Computed values

Crystal	Symmetry	Case	lab value	Functional	Remark	Result
Nb3Co5B2	P4/mbm	-	-	DFT (r2SCAN)	-	states at the Fermi level 0.57 per eV per atom
Gd3H2C3O11	P3	-	-	hybrid DFT (HSE06)	-	calculated least direct gap 5.99 eV; density 5.66 g/cm³; energy above competing phases 65 meV/atom
HfTi2Mn	Immm	(010)-oriented surface, outermost layer HfTi2Mn, subsurface HfTi2Mn	-	DFT (r2SCAN)	-	tensile surface stress averaged over directions 1.8 N/m
cubic barium chloride	Fm-3m	-	BaCl2 (Pnma): density = 3.9 g/cm³ (298 K), cohesive energy = 1282 kJ/mol (298 K, standard enthalpy of atomisation)	r2SCAN+rVV10	-	density 3.57 g/cm³; cohesive energy 4.63 eV/atom
CsMoO2(NO3)3	C2	-	-	DFT (r2SCAN)	-	nearest neighbours (N–O) 1.21 Å; nearest neighbours (Mo–O) 1.68 Å; nearest neighbours (Cs–O) 3.12 Å
BaPd4As3	P4/mmm	-	-	DFT (r2SCAN)	-	electrons per atom (filled shells, As 4p) 3.8; band centre from the Fermi level (filled shells, As 4p) -3.76 eV
Ti2VSb	Ama2	-	-	DFT (r2SCAN)	-	states at Fermi level with spin-orbit coupling 1.02 per eV per atom
MgPtAgIn	F-43m	-	-	hybrid DFT (HSE06)	without LO-TO splitting	top optical phonon 233 cm⁻¹
ZrTa2	Fd-3m	neutral H interstitial, 24-atom cell, Ta-rich	-	PET-OMat-S (machine-learned potential)	-	defect formation energy -0.68 eV
Rb3B4C32	P2/m	-	-	DFT (r2SCAN)	-	volume 14.6 Å³ per atom
TiAu2Zn6	C2/m	-	-	DFT (r2SCAN)	-	interband ε2 (0.5 eV) 44; interband ε2 (0.75 eV) 56; interband ε2 (1 eV) 57; interband ε2 (1.25 eV) 36; interband ε2 (1.5 eV) 29; interband ε2 (2 eV) 29
Pb2PdCl6	P21/c	-	-	r2SCAN + spin-orbit coupling	The undoped crystal's own electrons and holes change the coefficient by 10 μV/K or more up to 10¹⁸ per cm³ at 900 K, and the second set's often at heavier doping and lower temperature too. Those values hang on the gap, and on giving electrons and holes the same relaxation time. r2SCAN usually makes a gap too narrow. HSE06 gives these bands a gap of 2.83 eV	undoped carriers of each sign (900 K) 9.2e+16 per cm³